[HSE06 with spin–orbit coupling] MgSeTe (Te fraction 0.8125)/In₀.₁₂₅Al₀.₈₁₂₅Ga₀.₀₆₂₅Sb heterostructure grown on MgSe₀.₁₈₇₅Te₀.₈₁₂₅(110) (remark: this method failed a lab check: barrier for electrons): electron barrier from MgSe₀.₁₈₇₅Te₀.₈₁₂₅ into In₀.₁₂₅Al₀.₈₁₂₅Ga₀.₀₆₂₅Sb = -0.274 eV
[HSE06 with spin–orbit coupling] MgSTe (Te fraction 0.375)/MgSeTe (Te fraction 0.0625) heterostructure grown on InP(001): electron barrier from MgS₀.₆₂₅Te₀.₃₇₅ into MgSe₀.₉₃₇₅Te₀.₀₆₂₅ = -0.197 eV, hole barrier from MgS₀.₆₂₅Te₀.₃₇₅ into MgSe₀.₉₃₇₅Te₀.₀₆₂₅ = 0.649 eV, calculated band gap of MgS₀.₆₂₅Te₀.₃₇₅ = 2.732 eV, calculated band gap of MgSe₀.₉₃₇₅Te₀.₀₆₂₅ = 3.183 eV
[HSE06 with spin–orbit coupling] AlAsSb (Sb fraction 0.0625)/AlGaAs (Al fraction 0.125) heterostructure grown on Al₀.₃₁₂₅Ga₀.₆₈₇₅As(001): electron barrier from AlAs₀.₉₃₇₅Sb₀.₀₆₂₅ into Al₀.₁₂₅Ga₀.₈₇₅As = -0.00457 eV, hole barrier from AlAs₀.₉₃₇₅Sb₀.₀₆₂₅ into Al₀.₁₂₅Ga₀.₈₇₅As = -0.349 eV, calculated band gap of AlAs₀.₉₃₇₅Sb₀.₀₆₂₅ = 1.79 eV, calculated band gap of Al₀.₁₂₅Ga₀.₈₇₅As = 1.43 eV
[HSE06 with spin–orbit coupling] ZnCdTe (Zn fraction 0.125)/CdMgTe (Cd fraction 0.4375) heterostructure grown on CdTe(001): electron barrier from Zn₀.₁₂₅Cd₀.₈₇₅Te into Cd₀.₄₃₇₅Mg₀.₅₆₂₅Te = 0.473 eV, hole barrier from Zn₀.₁₂₅Cd₀.₈₇₅Te into Cd₀.₄₃₇₅Mg₀.₅₆₂₅Te = 0.395 eV, calculated band gap of Zn₀.₁₂₅Cd₀.₈₇₅Te = 1.270 eV, calculated band gap of Cd₀.₄₃₇₅Mg₀.₅₆₂₅Te = 2.139 eV
[HSE06 with spin–orbit coupling] GaAsSb (Sb fraction 0.4375)/CdSSe (Se fraction 0.3125) heterostructure grown on GaP₀.₃₇₅Sb₀.₆₂₅(110) (remark: this method failed a lab check: barrier for electrons): electron barrier from GaAs₀.₅₆₂₅Sb₀.₄₃₇₅ into CdS₀.₆₈₇₅Se₀.₃₁₂₅ = -0.436 eV
[HSE06 with spin–orbit coupling] AlGaAs (Al fraction 0.4375)/In₀.₀₆₂₅Al₀.₃₁₂₅Ga₀.₆₂₅As heterostructure grown on GaAs(001): electron barrier from Al₀.₄₃₇₅Ga₀.₅₆₂₅As into In₀.₀₆₂₅Al₀.₃₁₂₅Ga₀.₆₂₅As = -0.171 eV, hole barrier from Al₀.₄₃₇₅Ga₀.₅₆₂₅As into In₀.₀₆₂₅Al₀.₃₁₂₅Ga₀.₆₂₅As = -0.0988 eV, calculated band gap of Al₀.₄₃₇₅Ga₀.₅₆₂₅As = 1.92 eV, calculated band gap of In₀.₀₆₂₅Al₀.₃₁₂₅Ga₀.₆₂₅As = 1.65 eV
[HSE06 with spin–orbit coupling] In0.875Ga0.125P/In0.625Ga0.375P on InP(001): electron barrier from In₀.₈₇₅Ga₀.₁₂₅P into In₀.₆₂₅Ga₀.₃₇₅P = 0.096 eV, hole barrier from In₀.₈₇₅Ga₀.₁₂₅P into In₀.₆₂₅Ga₀.₃₇₅P = -0.107 eV, calculated band gap of In₀.₈₇₅Ga₀.₁₂₅P = 1.345 eV, calculated band gap of In₀.₆₂₅Ga₀.₃₇₅P = 1.334 eV
[a dielectric-dependent hybrid with spin–orbit coupling] K₀.₅Ag₀.₅TaO₃/AgSbO₃ heterostructure grown on LSAT(001) (remark: this method failed a lab check: barrier for electrons): electron barrier from K₀.₅Ag₀.₅TaO₃ into AgSbO₃ = -1.98 eV
[HSE06 with spin–orbit coupling] AlGaAs (Al fraction 0.8125)/InAlP (In fraction 0.3125) heterostructure grown on Al₀.₈₁₂₅Ga₀.₁₈₇₅As(001): electron barrier from Al₀.₈₁₂₅Ga₀.₁₈₇₅As into In₀.₃₁₂₅Al₀.₆₈₇₅P = -0.243 eV, hole barrier from Al₀.₈₁₂₅Ga₀.₁₈₇₅As into In₀.₃₁₂₅Al₀.₆₈₇₅P = 0.324 eV, calculated band gap of Al₀.₈₁₂₅Ga₀.₁₈₇₅As = 1.983 eV, calculated band gap of In₀.₃₁₂₅Al₀.₆₈₇₅P = 2.064 eV
[HSE06 with spin–orbit coupling] InGaP (In fraction 0.375)/AlGaAs (Al fraction 0.625) heterostructure grown on GaAs(001): electron barrier from In₀.₃₇₅Ga₀.₆₂₅P into Al₀.₆₂₅Ga₀.₃₇₅As = 0.095 eV, hole barrier from In₀.₃₇₅Ga₀.₆₂₅P into Al₀.₆₂₅Ga₀.₃₇₅As = -0.091 eV, calculated band gap of In₀.₃₇₅Ga₀.₆₂₅P = 1.951 eV, calculated band gap of Al₀.₆₂₅Ga₀.₃₇₅As = 1.955 eV
[HSE06 with spin–orbit coupling] Al0.375Ga0.625P/Al0.625Ga0.375P on Al0.625Ga0.375P(001): electron barrier from Al₀.₃₇₅Ga₀.₆₂₅P into Al₀.₆₂₅Ga₀.₃₇₅P = -0.138 eV, hole barrier from Al₀.₃₇₅Ga₀.₆₂₅P into Al₀.₆₂₅Ga₀.₃₇₅P = 0.155 eV, calculated band gap of Al₀.₃₇₅Ga₀.₆₂₅P = 2.221 eV, calculated band gap of Al₀.₆₂₅Ga₀.₃₇₅P = 2.238 eV
[HSE06 with spin–orbit coupling] HgCdSe (Hg fraction 0.125)/CdS₀.₃₇₅Se₀.₅₆₂₅Te₀.₀₆₂₅ heterostructure grown on GaSb(110): electron barrier from Hg₀.₁₂₅Cd₀.₈₇₅Se into CdS₀.₃₇₅Se₀.₅₆₂₅Te₀.₀₆₂₅ = 0.176 eV, hole barrier from Hg₀.₁₂₅Cd₀.₈₇₅Se into CdS₀.₃₇₅Se₀.₅₆₂₅Te₀.₀₆₂₅ = 0.0683 eV, calculated band gap of Hg₀.₁₂₅Cd₀.₈₇₅Se = 1.14 eV, calculated band gap of CdS₀.₃₇₅Se₀.₅₆₂₅Te₀.₀₆₂₅ = 1.38 eV